DFT results

Compound & Space group & System & Method & Remark & Surface energy [J/m2] \\
\hline
anglesite (lead(II) sulfate) & Pnma, orthorhombic & (101) facet, Pb termination above 2 O & r2SCAN & - & 0.31 \\
TiNb$_{5}$ & Cmmm, orthorhombic & (100) facet, 6.9 Å film & PBEsol & - & 2.23 \\
Ba$_{2}$BiInS$_{5}$ & Cmc2$_{1}$, orthorhombic & (010) facet & r2SCAN & - & 0.48 \\
Bi2GeTe4 & R-3m & (0001) surface, ending in Te over Bi & r²SCAN+rVV10 & - & 0.15 \\
molybdenum dioxide & Pnma, orthorhombic & (101) facet & r2SCAN & - & 1.42 \\
Ti$_{4}$N & Cmmm, orthorhombic & (010) facet & r2SCAN & - & 2.21 \\
Sn$_{5}$GeSe$_{6}$ & C2/m, monoclinic & (010) facet, 6.2 Å film & BEEF-vdW & doubtful: it includes the strain energy of another functional's geometry & 0.45 \\
HfV$_{4}$O$_{12}$ & Pbcn, orthorhombic & (001) facet & r2SCAN & - & 0.44 \\
GdZnSi$_{3}$ & I4mm, tetragonal & (100) facet & r²SCAN+rVV10 & - & 0.69 \\
MgHgSi$_{2}$As$_{4}$ & I-4, tetragonal & (110) facet & r2SCAN & - & 0.63 \\
cesium auride oxide & P6$_{3}$/mmc, hexagonal & (11-20) facet & r2SCAN & - & 0.14 \\
Na2Sb4O11 & R-3c & (01-12) surface & r2SCAN & - & 1.13 \\
lithium tetracyanoborate & P-43m, cubic & (110) facet & r2SCAN & - & 0.24 \\
Hf3Ti4Fe16Sb & P-43m & (100) surface & r2SCAN & - & 2.31 \\
YFeF6 & Fm-3m & (110) surface, 8.7 Å film & PET-OMat-S (machine-learned potential) & - & 1.13 \\
Zr$_{6}$MoAg & C2/m, monoclinic & (100) facet, 11.6 Å film & r2SCAN & - & 1.62 \\
wurtzite magnesium telluride & P6$_{3}$mc, hexagonal & (10-10) facet & r²SCAN+rVV10 & - & 0.43 \\
rubidium lithium molybdate & P6$_{3}$, hexagonal & (0001) facet & r2SCAN & may be polar & 0.49 \\
Li$_{2}$BaTe$_{2}$ & P-3m1, trigonal & (0001) facet & r2SCAN & - & 0.27 \\
FeCoPt$_{4}$Ni$_{2}$ & I4/mmm, tetragonal & (100) facet, 3.8 Å film & MACE-MPA-0 (machine-learned potential) & - & 1.97 \\
K2NiF4-type C2S & - & (110) facet, half a layer of O termination above Ca$_{2}$SiO$_{2}$ & r2SCAN & - & 1.20 \\
SrCa$_{5}$Zn$_{4}$ & P4/mmm, tetragonal & (110) facet, 5.2 Å film & PET-OMat-S (machine-learned potential) & - & 0.47 \\
Co3Zn & R-3m & (10-10) surface, 6.5 Å film & PBEsol & - & 2.33 \\
SBN50 & P4/mmm, tetragonal & (001) facet, half a layer of SrO$_{2}$ termination above Nb$_{2}$O$_{4}$ & r2SCAN & - & 0.84 \\